Calculated properties

According to r2SCAN+rVV10, BiIn2AlS6 in C2/c has an electron density of states mass of 0.70 m_e, an effective density of conduction states at 300 K of 1.5e+19 per cm³, a distance to the next conduction band of 0.71 eV, a hole mass of 1.2 m_e, a hole density of states mass of 1.9 m_e and an effective density of valence states at 300 K of 6.7e+19 per cm³.
According to r²SCAN, Mg2Rh5GaSi2 in P4/mbm has a colour CIELAB (L*) of 77, a colour CIELAB (a*) of 1, a colour CIELAB (b*) of 8 and a colour CIELAB (C*) of 8.